First-principles data

Task: estimate the r2SCAN meta-GGA result for LaCu2Au (No. 63).
Answer: mean atomic volume 19.3 Å³ per atom

Q: What does r2SCAN meta-GGA give for AgGaAl4 (No. 11)?
A: The absorption cross section per unit volume of a small sphere in water from 400 to 700 nm is 4.8 μm²/μm³ and the absorption cross section per unit volume of a small sphere in water from 700 to 1350 nm is 1.1 μm²/μm³.

Q: What does r2SCAN+rVV10 with HSE06 band edges give for N on C's site in C22H14 (P21) (site 2a at 0.4 0.46 0.58, in equilibrium with the phases into which the crystal would decompose)?
A: The defect formation energy at the valence band maximum (q = +1) is 0.21 eV and the defect formation energy at the valence band maximum (q = 0) is 1.40 eV.

Task: estimate the r2SCAN+rVV10 result for Li4Sm3DyTe8 (No. 166).
Answer: enthalpy of formation -1.53 eV per atom

Task: estimate the r2SCAN+rVV10 result for K2HfSe3 (Cmcm).
Answer: electron band mass 0.59 m₀

Q: What does r2SCAN meta-GGA give for one beryllium and one zinc atom with their lattice sites swapped in ZnBe3Se4 (No. 215) (charge: 0)?
A: The formation energy of a pair of neighbouring anti-site defects is -0.13 eV.

Q: What does r2SCAN meta-GGA give for La3CuSnS7 (No. 173) (T = 300 K)?
A: The ω at 50% κph accumulation (100 nm grains) is 40 cm-1 and the ω at 90% κph accumulation (100 nm grains) is 97 cm-1.

Q: What does r2SCAN meta-GGA give for TbHg (Pm-3m)?
A: The intraband plasma frequency Ωp is 4.6 eV, the rms Fermi velocity √⟨v_F²⟩ is 0.53 ×10⁶ m/s, the spin-summed Fermi-level DOS is 0.75 per eV per atom, the EPC constant λ is 0.67, the transport electron-phonon coupling constant is 0.80 and the phonon energy at which the cumulative transport electron-phonon coupling reaches half its total is 6.1 meV.